Simulation summary

Task: estimate the DFT-HSE06 result for diffusion of interstitial Mn in rutile germanium oxide (singly positive, unpaired electrons: 4) (remark: At the lowest form or the saddle a carrier is only weakly bound, and spreads over much of the supercell).
Answer: migration barrier (along [0 0 1]) 0.89 eV

Q: What does RPA+ on HSE06's orbitals give for Sn migration by the interstitial mechanism in InP (zinc-blende, charge +2)?
A: The migration barrier (in all three dimensions) is 0.88 eV.

Task: estimate the RPA+ on HSE06's orbitals result for diffusion of interstitial F in bulk 2H-tungsten disulphide (singly negative) (remark: r2SCAN's barrier changed by -0.12 eV from the smaller supercell to the larger, so it may not be converged in the cell's size; The program warned of gap_may_close; this method missed its lab check).
Answer: migration barrier (within the (0 0 1) plane) 1.35 eV

Q: What does DFT-r2SCAN give for diffusion of interstitial B in zircon-type ZrSiO4 (singly negative)?
A: The migration barrier (in all three dimensions) is 1.17 eV.

Q: What does DFT-r2SCAN give for Cl migration by the interstitial mechanism in GaN (wurtzite, charge -1) (remark: this method missed its lab check)?
A: The migration barrier (within the (0 0 1) plane) is 1.16 eV.

Task: estimate the r²SCAN on a learned potential's paths result for vacancy-mediated Cu self-diffusion in chalcopyrite copper indium disulfide (space group I-42d) (ion charge: 1, path: the easiest).
Answer: migration barrier 1.17 eV

Task: estimate the DFT-r2SCAN result for diffusion of interstitial vanadium in β-trisilicon tetranitride (doubly positive, unpaired electrons: 3).
Answer: migration barrier (along [0 0 1]) 0.98 eV

Q: What does RPA+ on HSE06's orbitals give for diffusion of interstitial P in 4H-carborundum (singly negative) (remark: this method missed its lab check)?
A: The migration barrier (within the (0 0 1) plane) is 1.32 eV.

Q: What does DFT-r2SCAN give for diffusion of interstitial Ru in ordered zinc-blende SiGe (net charge 0, unpaired electrons: 2) (remark: The search reached its limit of time before it had tried every likely hop, so a lower path is likelier than usual)?
A: The migration barrier (in all three dimensions) is 1.07 eV.

Task: estimate the DFT-HSE06 result for diffusion of O-site S via O vacancies in monoclinic hafnium dioxide (doubly positive).
Answer: migration barrier (within the (1 0 0) plane) 2.47 eV

Task: estimate the HSE06 on a learned potential's paths result for vacancy-mediated La self-diffusion in cubic La3YO6 (space group Ia-3) (ion charge: 3, path: the easiest).
Answer: migration barrier 1.98 eV

Task: estimate the RPA+ on HSE06's orbitals result for Ca migration by the vacancy mechanism in CaS (rock-salt, charge -2) (remark: not checked against measurements).
Answer: migration barrier (one hop, over the shortest distance, 4.03 Å) 1.96 eV

Task: estimate the DFT-r2SCAN result for Br migration by the interstitial mechanism in LiTaO3 (space group R3c) (rhombohedral, charge +1).
Answer: migration barrier (along [1 2 -1]) 1.25 eV and upper bound on the migration barrier (in all three dimensions) 1.34 eV

Q: What does r²SCAN on a learned potential's paths give for diffusion of interstitial Ba in tetragonal Ba4HfTi3O12 (space group I4mm) (ion charge: 2, path: the easiest)?
A: The migration barrier is 0.11 eV.

Task: estimate the DFT-r2SCAN result for B migration by the interstitial mechanism in TiC (space group Fm-3m) (rock-salt).
Answer: migration barrier (in all three dimensions) 1.34 eV

Q: What does HSE06 on a learned potential's paths give for vacancy-mediated Ag self-diffusion in chalcopyrite silver gallium ditelluride (ion charge: 1, path: the easiest)?
A: The migration barrier is 0.59 eV.